Simulation summary

According to r2SCAN+rVV10, amorphous Hf51Al36Zr13 oxide (remark: a learned potential made the glass; this method failed its lab check; its conductivities tend to be low) has a thermal conductivity (Allen-Feldman, 300 K) of 0.867 W/(m·K) and a thermal diffusivity coefficient at 300 K of 0.343 mm²/s.
At the r2SCAN+rVV10 level, a-SiO2-MgO (molar ratio 51:49) (remark: a learned potential made the glass; this method failed its lab check; its conductivities tend to be low) shows a thermal conductivity (Allen-Feldman, 300 K) of 1.07 W/(m·K) and a thermal diffusivity coefficient at 300 K of 0.481 mm²/s.
At the r2SCAN+rVV10 level, a-Ge41Te31As20Sn8 (remark: a learned potential made the glass; this method failed its lab check; its conductivities tend to be low) shows a thermal conductivity (Allen-Feldman, 300 K) of 0.182 W/(m·K) and a thermal diffusivity coefficient at 300 K of 0.130 mm²/s.
According to r2SCAN+rVV10, amorphous Sn68In21Al11 oxide (remark: a learned potential made the glass; this method failed its lab check; its conductivities tend to be low) has a thermal conductivity (Allen-Feldman, 300 K) of 0.792 W/(m·K) and a thermal diffusivity coefficient at 300 K of 0.319 mm²/s.
At the r2SCAN+rVV10 level, amorphous La58Hf42 oxide (remark: a learned potential made the glass; this method failed its lab check; its conductivities tend to be low) shows a thermal conductivity (Allen-Feldman, 300 K) of 0.742 W/(m·K) and a thermal diffusivity coefficient at 300 K of 0.332 mm²/s.
According to r2SCAN+rVV10, amorphous Ge23Te44Se33 (remark: a learned potential made the glass; this method failed its lab check; its conductivities tend to be low) has a thermal conductivity (Allen-Feldman, 300 K) of 0.125 W/(m·K) and a thermal diffusivity coefficient at 300 K of 0.105 mm²/s.
According to r2SCAN+rVV10, a-HfO2-ZrO2-Al2O3 (molar ratio 73.7:21.1:5.3) (remark: a learned potential made the glass; this method failed its lab check; its conductivities tend to be low) has a thermal conductivity (Allen-Feldman, 300 K) of 0.885 W/(m·K) and a thermal diffusivity coefficient at 300 K of 0.346 mm²/s.
At the r2SCAN+rVV10 level, a-SiO2-CaO-TiO2 (molar ratio 55:37:8) (remark: a learned potential made the glass; this method failed its lab check; its conductivities tend to be low) shows a thermal conductivity (Allen-Feldman, 300 K) of 0.812 W/(m·K) and a thermal diffusivity coefficient at 300 K of 0.405 mm²/s.
According to r2SCAN+rVV10, a-Se53As29Te18 (remark: a learned potential made the glass; this method failed its lab check; its conductivities tend to be low) has a thermal conductivity (Allen-Feldman, 300 K) of 0.144 W/(m·K) and a thermal diffusivity coefficient at 300 K of 0.110 mm²/s.
According to r2SCAN+rVV10, a-HfO2-BaO-TiO2 (molar ratio 48:40:12) (remark: a learned potential made the glass; this method failed its lab check; its conductivities tend to be low) has a thermal conductivity (Allen-Feldman, 300 K) of 0.566 W/(m·K) and a thermal diffusivity coefficient at 300 K of 0.274 mm²/s.
According to r2SCAN+rVV10, a-In2O3-SnO2 (44.9 mol% In2O3, balance SnO2) (remark: a learned potential made the glass; this method failed its lab check; its conductivities tend to be low) has a thermal conductivity (Allen-Feldman, 300 K) of 0.812 W/(m·K) and a thermal diffusivity coefficient at 300 K of 0.328 mm²/s.
According to r2SCAN+rVV10, a-HfO2-Al2O3-Y2O3-La2O3 (molar ratio 67.5:13.2:9.9:9.3) (remark: a learned potential made the glass; this method failed its lab check; its conductivities tend to be low) has a thermal conductivity (Allen-Feldman, 300 K) of 0.792 W/(m·K) and a thermal diffusivity coefficient at 300 K of 0.328 mm²/s.
At the r2SCAN+rVV10 level, a-Ge48Te29Se23 (remark: a learned potential made the glass; this method failed its lab check; its conductivities tend to be low) shows a thermal conductivity (Allen-Feldman, 300 K) of 0.183 W/(m·K) and a thermal diffusivity coefficient at 300 K of 0.131 mm²/s.
According to r2SCAN+rVV10, a-Ta2O5-Al2O3-BaO (molar ratio 64:16.2:19.8) (remark: a learned potential made the glass; this method failed its lab check; its conductivities tend to be low) has a thermal conductivity (Allen-Feldman, 300 K) of 0.616 W/(m·K) and a thermal diffusivity coefficient at 300 K of 0.288 mm²/s.
At the r2SCAN+rVV10 level, a-In50Sb16.67Te33.33 (remark: a learned potential made the glass; this method failed its lab check; its conductivities tend to be low) shows a thermal conductivity (Allen-Feldman, 300 K) of 0.183 W/(m·K) and a thermal diffusivity coefficient at 300 K of 0.145 mm²/s.
At the r2SCAN+rVV10 level, a-Al2O3-SiO2-GeO2-La2O3 (molar ratio 31.2:34.7:26.4:7.6) (remark: a learned potential made the glass; this method failed its lab check; its conductivities tend to be low) shows a thermal conductivity (Allen-Feldman, 300 K) of 0.826 W/(m·K) and a thermal diffusivity coefficient at 300 K of 0.389 mm²/s.
At the r2SCAN+rVV10 level, a-SiO2-B2O3-TiO2 (molar ratio 66.7:13:20.3) (remark: a learned potential made the glass; this method failed its lab check; its conductivities tend to be low) shows a thermal conductivity (Allen-Feldman, 300 K) of 0.780 W/(m·K) and a thermal diffusivity coefficient at 300 K of 0.463 mm²/s.
According to r2SCAN+rVV10, a-Si48Se29Te23 (remark: a learned potential made the glass; this method failed its lab check; its conductivities tend to be low) has a thermal conductivity (Allen-Feldman, 300 K) of 0.161 W/(m·K) and a thermal diffusivity coefficient at 300 K of 0.132 mm²/s.
At the r2SCAN+rVV10 level, a-Zr0.53Hf0.32Si0.15O1.04N0.64 (remark: a learned potential made the glass; this method failed its lab check; its conductivities tend to be low) shows a thermal conductivity (Allen-Feldman, 300 K) of 0.854 W/(m·K) and a thermal diffusivity coefficient at 300 K of 0.359 mm²/s.
According to r2SCAN+rVV10, a-Al2O3-SiO2-CaO (molar ratio 52.7:35.1:12.2) (remark: a learned potential made the glass; this method failed its lab check; its conductivities tend to be low) has a thermal conductivity (Allen-Feldman, 300 K) of 1.21 W/(m·K) and a thermal diffusivity coefficient at 300 K of 0.535 mm²/s.
At the r2SCAN+rVV10 level, a-ZrO2-SiO2-La2O3 (molar ratio 57.3:38.5:4.2) (remark: a learned potential made the glass; this method failed its lab check; its conductivities tend to be low) shows a thermal conductivity (Allen-Feldman, 300 K) of 0.828 W/(m·K) and a thermal diffusivity coefficient at 300 K of 0.371 mm²/s.
According to r2SCAN+rVV10, a-ZrO2-Y2O3-Ta2O5 (molar ratio 74.2:19.5:6.3) (remark: a learned potential made the glass; this method failed its lab check; its conductivities tend to be low) has a thermal conductivity (Allen-Feldman, 300 K) of 0.969 W/(m·K) and a thermal diffusivity coefficient at 300 K of 0.393 mm²/s.
At the r2SCAN+rVV10 level, a-Te44Ge35Se21 (remark: a learned potential made the glass; this method failed its lab check; its conductivities tend to be low) shows a thermal conductivity (Allen-Feldman, 300 K) of 0.139 W/(m·K) and a thermal diffusivity coefficient at 300 K of 0.112 mm²/s.
At the r2SCAN+rVV10 level, amorphous Si50S50 (remark: a learned potential made the glass; this method failed its lab check; its conductivities tend to be low) shows a thermal conductivity (Allen-Feldman, 300 K) of 0.333 W/(m·K) and a thermal diffusivity coefficient at 300 K of 0.249 mm²/s.